| crystal | space group | system | method | result |
|---|---|---|---|---|
| Sc2O2S | No. 194 | - | r2SCAN | occupation n_3d per Sc atom 1.3; occupied Sc 3d band center relative to the valence band maximum -3.57 eV; occupation n_2p per O atom 4.9; occupied O 2p band center relative to the valence band maximum -3.69 eV; occupation n_3p per S atom 4.9; occupied S 3p band center relative to the valence band maximum -2.12 eV |
| ReKF6 | No. 225 | - | SCAN+rVV10 | electron spin polarization in an energy window around E_F 100 %; largest local magnetic moment (spin contribution) 1.625 μ_B |
| SnMnSr2Cl8 | No. 10 | - | r2SCAN+U+rVV10 | Néel temperature 1.3 K; magnetic ordering temperature in the mean-field approximation 1.9 K; paramagnetic Curie–Weiss temperature -1.6 K; magnon bandwidth 0.21 meV |
| Be3Cs2S4 | No. 72 | - | r2SCAN shifted to the HSE06 gap | optical absorption edge at 1 μm⁻¹ (direct transitions only) 4.74 eV; computed optical absorption onset relative to E_g 0.79 eV; optical absorption edge at 10 μm⁻¹ (direct transitions only) 5.74 eV; direct contribution to the absorption coefficient at 589 nm 0.00 per μm; ideal solar cell efficiency for a 0.5 μm thick absorber with direct absorption only 0.0 % |
| Ga4Zn2Hf3 | No. 12 | - | r2SCAN | formation energy per atom -0.44 eV atom⁻¹ |
| CuYSrSe2S | No. 63 | - | r2SCAN+SOC | intrinsic Seebeck coefficient at 900 K -336 uV/K |
| Cu4HfMg | No. 216 | - | r2SCAN | minimum optical phonon frequency ω_min at the Γ point (imaginary modes negative) 113.7 1/cm |
| GaFeCaO4 | No. 63 | - | r2SCAN+U | mean net atomic charge of Ca from Bader analysis 1.61 e; mean net atomic charge of Fe from Bader analysis 1.81 e; mean net atomic charge of Ga from Bader analysis 1.89 e; mean net atomic charge of O from Bader analysis -1.33 e |
| Zn3LaN3 | No. 194 | at 300 K | r2SCAN | phonon frequency below which 50% of the heat is carried for a grain size of 100 nm 99 1/cm; phonon frequency below which 90% of the heat is carried for a grain size of 100 nm 195 1/cm |
| C16H16ClNO2S | No. 2 | - | r2SCAN+rVV10 | computed band gap 3.13 eV |
| CrCuBaF7 | No. 9 | - | r2SCAN+U | C11 129 GPa; C12 42.8 GPa; C13 53.0 GPa; C22 108 GPa; C23 60.4 GPa; C33 81.0 GPa |
| In2Sn2O7 | Fd-3m | - | r2SCAN | energy above the convex hull 100 meV per atom; cohesive energy per atom 4.60 eV atom⁻¹; calculated density 7.17 g/cc; DFT+SOC formation energy -1.755 eV atom⁻¹ |
| SrCs3Ge2Cl9 | No. 164 | - | r2SCAN+rVV10 | magnitude of the Ge quadrupole coupling constant 0.392 MHz; highest-frequency Ge NQR line 0.065 MHz |
| Co2Tb3Ge4 | No. 12 | - | r2SCAN | bulk modulus K 98 GPa |
| 4H-SiC | - | Sc replacing Si neighboring O replacing C | HSE06 | defect magnetic moment μ in the q = +1 state 0 μ_B; defect magnetic moment μ in the q = 0 state 1 μ_B; defect magnetic moment μ in the q = -1 state 0 μ_B |
| Ag2CuZr | No. 25 | - | r2SCAN | G 33.5 GPa; elastic modulus 91.4 GPa; Poisson ratio 0.36; calculated density 8.94 g/cc; bulk modulus under hydrostatic loading 112 GPa; universal elastic anisotropy (A_U) 2.9 |
| Cd0.375Hg0.625Te/CdTe (substrate: Hg0.625Zn0.375Te(001)) | - | - | HSE06+SOC | CBO (CdTe − Cd0.375Hg0.625Te) 0.753 eV; VBO (Cd0.375Hg0.625Te − CdTe) 0.309 eV; computed band gap E_g of Cd0.375Hg0.625Te 0.179 eV; computed band gap E_g of CdTe 1.24 eV |
| BaCu2S2 | Pnma | - | r2SCAN+SOC | intrinsic σ/τ at 900 K 0.0025 ×10¹⁸ per Ω m s |
| MgSc2S | No. 160 | - | r2SCAN | occupation n_3d per Sc atom 2.0; scandium 3d band centre (filled states only, Fermi level at zero) -1.88 eV; occupation n_3p per S atom 4.7; sulfur 3p band centre (filled states only, Fermi level at zero) -5.43 eV |
| green phase CuDy2BaO5 | - | - | r2SCAN+U | total moment (4f moments not included) 0.00 μB per formula unit |
| Lu3SbO7 | Cmcm | - | derived from a search for surface states (r2SCAN) | bulk bandgap retention at the surface with a semilocal functional 72 % |
| IrV2C | No. 194 | - | r2SCAN | small-sphere absorption in water over the 400–700 nm range 10 μm²/μm³; small-sphere absorption in water over the 700–1350 nm range 2.9 μm²/μm³ |
| Mn2BaO4 | No. 57 | - | r2SCAN+U | volume 13.3 Å3/atom |
| CrAlIn2O6 | No. 146 | - | HSE06 | computed E_g^dir 4.07 eV |